DFT results

KIrF6 (space group R-3m) by DFT (PBEsol) → volume of the conventional unit cell (hexagonal axes) 369.9 Å³, number of atoms in the cell 24, volume per atom 15.41 Å³
B2 YMg by HSE06+D3 → cell volume V 52.24 Å³, number of atoms in the cell 2
Mo1 Nb2 W3 (space group P4/mmm, no. 123) by r2SCAN meta-GGA → conventional cell volume (6 atoms) 98.77 Å³
Al2 N5 Sc3 (space group R-3m, no. 166) by SevenNet-0 (machine-learned potential) → volume of the unit cell (hexagonal axes) 307.7 Å³, number of formula units Z 3
O9 Sr1 V4 (space group P4/n, no. 85) by r2SCAN+U → unit cell volume (28 atoms) 371.8 Å³
TlPbFe2I8 (space group P1) by r2SCAN+U+rVV10 → cell volume V 499.9 Å³, number of formula units Z 1
Hg1 Mg1 Se2 (space group R3m, no. 160) by r2SCAN meta-GGA → unit cell volume (hexagonal axes) 334.4 Å³, number of formula units Z 3
Ni2In-type CaF2 by PET-MAD-S 1.6 (machine-learned potential) → cell volume V 72.05 Å³, number of atoms in the cell 6
C14Cl8S2 (space group P21/c) by DFT-LDA → unit-cell volume 762.5 Å³, number of atoms in the cell 48
Ir1 K1 Te2 (space group R-3m, no. 166) by r2SCAN+rVV10 → volume of the unit cell (hexagonal axes, 12 atoms) 331.4 Å³
Fe1 Ga5 Sc1 (space group P4/mmm, no. 123) by HISS → cell volume 109.7 Å³, number of formula units Z 1, volume per atom 15.68 Å³
SnSi8C (space group R3m) by DFT (PBEsol) → cell volume V (hexagonal axes, Z = 3) 576.8 Å³, volume per atom 19.23 Å³
Ag3 Ca3 P2 Sb1 (space group P-62m, no. 189) by DFT-LDA → cell volume (18 atoms) 360.6 Å³
CaMg5ZnCu (space group C2) by r2SCAN meta-GGA → unit cell volume 352.9 Å³, number of formula units Z 2
KMgBi (space group P4/nmm) by r2SCAN+rVV10 → conventional cell volume (Z = 2) 197.9 Å³, volume per atom 32.98 Å³
Nb1 Ta3 Ti2 W6 (space group Immm, no. 71) by DFT (PBEsol) → unit-cell volume 388.8 Å³, number of formula units Z 2, volume per atom 16.20 Å³